First-principles data

TaNb2N3 (space group R32) by DFT (PBEsol) => cell volume (hexagonal axes) 191.1 Å³, number of formula units Z 3
HfSiC2 (space group P-4m2) by vdW-DF-C09 => conventional cell volume 52.65 Å³, number of atoms in the cell 4, volume per atom 13.16 Å³
HfPdAuIn (space group F-43m) by DFT (r2SCAN) => unit cell volume (16 atoms) 292.6 Å³
ZrWFe (space group Cmcm) by DFT (PBE) => volume of the conventional unit cell 393.8 Å³, number of atoms in the cell 24
GaAlSTeSe (space group P1) by PBEsol+D3 => unit-cell volume (10 atoms) 249.7 Å³
AuCu2I2Br2 (space group Cmm2) by DFT (r2SCAN) => unit-cell volume (Z = 2) 411.9 Å³
La2IrCu3Ga4 (space group P-4m2) by DFT (r2SCAN) => volume of the unit cell 184.3 Å³, number of formula units Z 1, volume per atom 18.43 Å³
Sc2AlP3 (space group P-6m2) by DFT (LDA) => volume of the conventional unit cell 104.6 Å³, number of atoms in the cell 6
AgHg2InTeSe3 (space group Cm) by PET-MAD-S 1.6 (machine-learned potential) => unit cell volume 483.0 Å³, number of atoms in the cell 16, volume per atom 30.19 Å³
Ir2CuZn5 (space group I4/mmm) by vdW-DF-cx => volume of the unit cell 209.4 Å³, number of formula units Z 2
ReFeAs (space group P-62m) by MACE-MPA-0 (machine-learned potential) => cell volume (Z = 3) 121.0 Å³
CaNiZn11 (space group C2/m) by DFT (r2SCAN) => unit cell volume 387.7 Å³, number of formula units Z 2, volume per atom 14.91 Å³
MgMn2As2 (space group P4_2/nmc) by DFT (r2SCAN) => unit cell volume (10 atoms) 217.3 Å³
Cu2ZnSiTe2S2 (space group C2) by DFT (r2SCAN) => cell volume 352.5 Å³, number of atoms in the cell 16
YAgV2O6 (space group Pmn2_1) by PBE+U => volume of the unit cell 227.0 Å³, number of formula units Z 2
TiAl2 (space group Fm-3m) by DFT (PBEsol) => unit cell volume 232.8 Å³, number of formula units Z 4, volume per atom 19.40 Å³
ZrSi7C8 (space group P3m1) by MACE-MPA-0 (machine-learned potential) => unit cell volume (Z = 1) 179.4 Å³
tetragonal pentatantalum trisilicide by BLYP => unit cell volume (Z = 4) 530.2 Å³, volume per atom 16.57 Å³
Ba2PbNpO6 (space group C2/m) by r2SCAN+U => unit cell volume 348.4 Å³, number of formula units Z 2
CaCuIn (space group P-62m) by DFT (r2SCAN) => unit cell volume 197.9 Å³, number of atoms in the cell 9
HfPtAg2 (space group I4/mmm) by hybrid DFT (HSE06) => cell volume 139.3 Å³, number of atoms in the cell 8
CaSr4O5 (space group C2/m) by PET-MAD-S 1.6 (machine-learned potential) => unit cell volume 331.3 Å³, number of formula units Z 2
Sr4PdCd3 (space group P4/mmm) by r2SCAN+rVV10 => volume of the unit cell (8 atoms) 240.6 Å³, volume per atom 30.08 Å³
In2Ga3P3Sb2 (space group R3m) by DFT (r2SCAN) => unit cell volume (hexagonal axes) 774.8 Å³, number of formula units Z 3, volume per atom 25.83 Å³